Simulation summary

ThCr2Ge2(101) surface (I4/mmm), terminated by half a plane of Th over Cr by r2SCAN -> E_surf 1.81 J m⁻²
Rb2TcBr4F2 (C2/m) by r²SCAN+rVV10 -> formation energy from the elements -1.80 eV/atom
IrCuS4 (P2/m) by PBEsol -> B0 61 GPa
BaPtSb (I41md) by r²SCAN+rVV10 -> Fermi-level DOS projected onto Ba 5d orbitals (per eV per Ba atom) 0.29, Fermi-level DOS projected onto Pt 5d orbitals (per eV per Pt atom) 0.38, Fermi-level DOS projected onto Sb 5s orbitals (per eV per Sb atom) 0.017, Fermi-level DOS projected onto Sb 5p orbitals (per eV per Sb atom) 0.67
TlCuHfS3 (Cmcm), at 300 K by r2SCAN -> cubic-to-harmonic force ratio in percent at classical thermal displacements 21, Γ_4ph as a percentage of Γ_total for heat-carrying phonons 22, wave-like tunneling share of κL in percent 12
LuCu2O4 (I41/a) by r2SCAN -> E_hull 0.0 meV/atom, E_coh 5.24 eV/atom, ρ 8.26 g/cm3
La2C (Fd-3m) by r2SCAN -> number of electrons per f.u. not assigned to any atom 0.09
Nb10Sn3Ge3 (Fmm2) by r2SCAN -> interband imaginary permittivity ε″ at 0.5 eV 71, interband imaginary permittivity ε″ at 0.75 eV 52, interband imaginary permittivity ε″ at 1 eV 39, interband imaginary permittivity ε″ at 1.25 eV 32, interband imaginary permittivity ε″ at 1.5 eV 28, interband imaginary permittivity ε″ at 2 eV 23